Computed values

| Crystal | Space group | Method | Sommerfeld coefficient [mJ/(mol K²)] |
|---|---|---|---|
| LaPd₂B₂C | No. 139 | PBEsol with the coupling to phonons | 7.14 |
| Nb-Cd compound NbCd₃ | No. 221 | PBEsol with the coupling to phonons | 4.35 |
| barium gallium germanide BaGa₂Ge₂ | No. 139 | PBEsol with the coupling to phonons | 9.35 |
| BaPd3Tl2 | P6mm | PBEsol with the coupling to phonons | 4.75 |
| TiCuAuZn | F-43m | PBEsol with the coupling to phonons | 6.35 |
| Th-Sn compound ThSn₂ | No. 63 | PBEsol with the coupling to phonons | 3.47 |
| Ba-Au compound Ba₃Au₂ | No. 127 | PBEsol with the coupling to phonons | 6.52 |
| LiAgAl2 | P4/mmm | PBEsol with the coupling to phonons | 4.03 |